Computed values

Zn2GaO2N in Cmc21, (010) surface, ending in Zn2GaO2N over Zn2GaO2N by r2SCAN → occupied surface-state energy referenced to the valence band top 0.33 eV, azimuthally averaged tensile surface stress -1.3 N/m
C4H4BrCsN2O3 (0 0 1) in P2_1/c, H termination above O by r2SCAN+rVV10 → occupied surface-state energy referenced to the valence band top 0.18 eV, azimuthally averaged tensile surface stress 0.1 N/m
Ba2CuSi2O7 (2 0 1) in P-42_1m, O (out of SiO) termination above half a layer of O, half a layer of O, SiO, Si (out of SiO) and 2 Ba by r2SCAN → occupied surface-state energy referenced to the valence band top 0.65 eV, lowest empty surface level below the bottom of the conduction band 0.41 eV, azimuthally averaged tensile surface stress 0.9 N/m
K2TiF5 (0 1 0) in Pnma, half a layer of K2F termination above F by r2SCAN+U → occupied surface-state energy referenced to the valence band top 0.36 eV, lowest empty surface level below the bottom of the conduction band 0.12 eV, azimuthally averaged tensile surface stress -0.3 N/m